## barium pyrosulfate (BaS2O7) in P-1, no. 2
r2SCAN results
C45: -2.3 GPa
C46: 0.3 GPa
C56: 4.5 GPa